First-principles data

DFT (r2SCAN) gives Ca2Mg2As2O (space group I4/mmm, No. 139) (at 600 kelvin) a cutoff frequency for 50% of the phonon heat transport of 91 cm^-1 and a cutoff frequency for 90% of the phonon heat transport of 193 cm^-1.
DFT (r2SCAN) gives ScCoCuAl (space group F-43m, No. 216) a bare intraband plasma frequency ħω_p of 4.14 eV, a ħω of the lowest plasmon of 14.95 eV, a negative of the ratio of the real to the imaginary part of the permittivity at 633 nm of 0.14, an αs (opaque sample) of 44 %, a visible transmittance T_vis at a film thickness of 10 nm of 35 % and a mean imaginary part of the interband dielectric function from 800 to 2500 nm of 35.